| crystal | symmetry | theory | remark | result |
|---|---|---|---|---|
| Al1 N3 Sc1 Y1 | #156 | PET-OMat-S (machine-learned potential) | - | unit cell volume 69.21 Å³; number of formula units Z 1 |
| Ge2 Hf1 O16 Si3 Sn2 | #25 | DFT-PBEsol | - | cell volume V (Z = 1) 237.7 Å³; volume per atom 9.905 Å³ |
| LiFeAs (lithium iron arsenide) | #129 | DFT-r2SCAN | - | unit cell volume 94.44 Å³; number of formula units Z 2; volume per atom 15.74 Å³ |
| Cr1 Ni2 O6 V1 | #146 | r2SCAN+U | - | unit cell volume (hexagonal axes, 30 atoms) 291.6 Å³ |
| LuZnSi | I41md | DFT-r2SCAN | - | cell volume (12 atoms) 222.2 Å³ |
| Cu1 O1 Tl1 | #11 | DFT-r2SCAN | - | unit cell volume (6 atoms) 115.6 Å³ |
| Ca1 La1 Si4 | #191 | PET-OMat-S (machine-learned potential) | - | unit cell volume (Z = 1) 126.5 Å³; volume per atom 21.08 Å³ |
| S8 Se2 Sn4 Ti1 | #156 | PET-MAD-S 1.6+D3(BJ) (machine-learned potential) | - | cell volume 341.9 Å³; number of formula units Z 1 |
| NiAs-type TiTe | P63/mmc | DFT-PBEsol | - | volume of the conventional unit cell 81.55 Å³; number of atoms in the cell 4 |
| Hg4Ag3 | I4/mmm | DFT-PBEsol | - | unit-cell volume (Z = 2) 271.9 Å³ |
| Ag1 Cu3 | #123 | EAM (force field) | - | unit cell volume 52.80 Å³; number of atoms in the cell 4 |
| Ba4 I2 S1 Te1 | #10 | DFT-HSE06 | - | cell volume V (8 atoms) 322.9 Å³; volume per atom 40.36 Å³ |
| In1 Ir1 Ni1 Sc1 | #216 | DFT-r2SCAN | - | cell volume V (Z = 4) 256.2 Å³; volume per atom 16.01 Å³ |
| Fe10GaSn5 | Immm | SevenNet-l3i5 (machine-learned potential) | doubtful: it relaxed to a cell whose proportions differ from the given one's by over 8% | unit-cell volume 469.7 Å³; number of atoms in the cell 32 |
| Cu5 Mo1 O4 | #2 | DFT-r2SCAN | - | unit-cell volume (Z = 8) 921.6 Å³ |
| Ba1 Bi1 Ca1 Pb1 | #47 | DFT-PBEsol | - | cell volume (Z = 1) 132.6 Å³ |
| CsTcF5 | Imma | DFT-r2SCAN | - | unit cell volume 561.1 Å³; number of atoms in the cell 28 |
| O4 Si1 Sn1 | #20 | DFT-r2SCAN | - | unit cell volume 386.4 Å³; number of atoms in the cell 24 |
| YTiTa2O8 | P2 | DFT-r2SCAN | - | volume of the unit cell (Z = 1) 145.3 Å³; volume per atom 12.11 Å³ |
| fcc thorium | - | DFT-r2SCAN | - | unit cell volume 128.1 Å³; number of atoms in the cell 4 |
| Au1 Co1 Sn4 | #123 | r2SCAN+rVV10 | - | unit-cell volume 130.9 Å³; number of atoms in the cell 6; volume per atom 21.82 Å³ |
| C5 Ta4 W1 | #71 | PET-MAD-S 1.6 (machine-learned potential) | - | cell volume 218.6 Å³; number of atoms in the cell 20 |
| Bi2 Nb3 Ti1 V2 | #107 | DFT-PBEsol | - | cell volume 287.1 Å³; number of atoms in the cell 16 |
| Hf1 Pd2 Zr1 | #47 | DFT (LDA) | - | cell volume 69.64 Å³; number of atoms in the cell 4 |